Calculated properties

formula; symmetry; theory; 400–700 nm absorption cross section per volume of a sphere in water in the small-particle limit [μm²/μm³]; 700–1350 nm absorption cross section per volume of a sphere in water in the small-particle limit [μm²/μm³]
ScRh4CuAl2; No. 123; r2SCAN; 14; 5.5
Sc2HgTl; Fm-3m; r2SCAN; 16; 6.2